First-principles data

HfTiO4 [I41/a] was studied in DFT-r2SCAN, where its unit cell volume (24 atoms) equals 254.6 Å³. Within DFT-r2SCAN, Zr2InC [Cm] is found to have a conventional cell volume (Z = 2) of 147.2 Å³. Heusler Co2VGa was studied in DFT (LDA), where its volume of the unit cell equals 177.9 Å³, its number of atoms in the cell equals 16 and its volume per atom equals 11.12 Å³. SrInO6I [P312] was studied in PET-MAD-S 1.6 (machine-learned potential), where its cell volume equals 133.9 Å³, its number of formula units Z equals 1 and its volume per atom equals 14.88 Å³. Within DFT-PBEsol, tetragonal Co2Pd [No. 139] is found to have a unit cell volume (6 atoms) of 71.58 Å³ and a volume per atom of 11.93 Å³. Within DFT-r2SCAN, CaPd2Al4 [P42/mnm] is found to have a cell volume V (14 atoms) of 246.7 Å³. Within DFT-PBEsol, tetragonal AgCoAl [No. 107] is found to have a cell volume V (Z = 2) of 80.38 Å³. monoclinic K2Si2O5 (potassium disilicate) [No. 9] was studied in r²SCAN+rVV10, where its unit cell volume (Z = 8) equals 1133 Å³. BaSr6 [P-1] was studied in DFT-r2SCAN, where its unit-cell volume (7 atoms) equals 406.1 Å³. cubic Sc4Zr3TiCo8 [No. 221] was studied in SevenNet-0 (machine-learned potential), where its unit cell volume equals 248.7 Å³, its number of formula units Z equals 1 and its volume per atom equals 15.54 Å³. Within DFT-PBEsol, orthorhombic Pb3SnTi2O9 [No. 35] is found to have a cell volume V of 388.8 Å³ and a number of atoms in the cell of 30. Within r²SCAN+rVV10, orthorhombic Na2AuBi [No. 63] is found to have a cell volume V of 417.4 Å³ and a number of atoms in the cell of 16. tetragonal Cu2WSe4 (copper tungsten selenide) [No. 121] was studied in optB86b-vdW, where its conventional cell volume (14 atoms) equals 330.0 Å³ and its volume per atom equals 23.57 Å³. orthorhombic ScBa2Cu3O7 [No. 47] was studied in rSCAN, where its cell volume equals 165.5 Å³, its number of formula units Z equals 1 and its volume per atom equals 12.73 Å³. Cs2SnBrCl3I2 [Amm2] was studied in DFT-HSE06, where its volume of the unit cell (36 atoms) equals 1440 Å³. tetragonal BaCdO2 [No. 129] was studied in DFT-PBEsol, where its conventional cell volume equals 140.2 Å³, its number of formula units Z equals 2 and its volume per atom equals 17.53 Å³.